Computed values

crystal & symmetry & system & functional & remark & result \\
\hline
Na2SrBe2F8 & R-3m & +3.6% shear strain between [11-20] and [1-100] & PBEsol & - & shear stress 0.675 GPa \\
RhRu$_{3}$Y$_{2}$ & R$\bar{3}$m & - & r2SCAN & - & colour CIELAB (L*) 87; colour CIELAB (a*) -1; colour CIELAB (b*) 3; colour CIELAB (C*) 3 \\
AgMnF5 & C2/c & - & r2SCAN+U & - & log moment slope with log volume 0.13; hydrostatic bulk modulus 28.8 GPa \\
Ga$_{2}$Se$_{2}$Te & I4$_{1}$md & vacant tellurium site (Va$_{Te}$), at the allowed chemical potentials that minimize its formation energy & r2SCAN+rVV10 with HSE06 band edges & further charges may be stable & formation energy with Fermi level at valence band top (charge +2) 1.83 eV; formation energy with Fermi level at valence band top (charge +1) 2.15 eV; formation energy with Fermi level at valence band top (charge 0) 2.06 eV; formation energy with Fermi level at valence band top (charge -1) 3.52 eV; formation energy with Fermi level at valence band top (charge -2) 5.30 eV \\
CHfInNb & P$\bar{3}$m1 & - & SevenNet-l3i5 (machine-learned potential) & - & shear modulus (Hill average) 54.78 GPa; Young's modulus (Hill average) 144.2 GPa; elastic constant C11 204.5 GPa; elastic constant C12 87.34 GPa; elastic constant C13 93.99 GPa; elastic constant C33 218.6 GPa \\
CuIrTh & Pnma & - & r2SCAN & - & volume 20 Å³ per atom \\
(10$\bar{1}$4) calcite-type BLuO$_{3}$ surface & - & - & r2SCAN+rVV10 & - & surface ionization energy 6.5 eV \\
F$_{2}$O$_{2}$PRb & Pnma & - & r2SCAN & - & electron mass (along a) 0.52 m_e; electron mass (along c) 0.55 m_e; electron mass (along b) 0.58 m_e \\
In$_{4}$Pt$_{3}$RhSr$_{2}$ & P$\bar{4}$m2 & - & r2SCAN & - & plasma frequency 3.91 eV; rms Fermi velocity 5.72 ×10⁵ m/s; resistivity times mean free path 19.6 ×10⁻¹⁶ Ω m²; lowest plasma frequency 3.52 eV; highest plasma frequency 4.09 eV; resistivity times mean free path along best axis 17.1 ×10⁻¹⁶ Ω m² \\
Re$_{4}$Si$_{7}$ & Cm & - & r2SCAN shifted to the HSE06 gap & - & calculated onset above band gap 0.47 eV; onset of direct absorption at 10 per μm 2.07 eV; direct absorption at 589 nm 11 per μm; efficiency of an ideal solar cell 0.5 μm thick by direct absorption 11.2 % \\
orthorhombic GeMgN$_{2}$ & Pna2$_{1}$ & germanium-on-nitrogen antisite (Ge$_{N}$), Wyckoff position 4a (0.1, 0.14, 0.41) & r2SCAN with HSE06 band edges & further charges may be stable & emission width at 300 K (hole capture at charge -1) 0.47 eV \\
Cs$_{2}$O$_{12}$ThU$_{3}$ & R$\bar{3}$m & - & r2SCAN & - & nearest neighbours (U–O) 2.01 Å; nearest neighbours (Th–O) 2.31 Å; nearest neighbours (Cs–O) 3.50 Å \\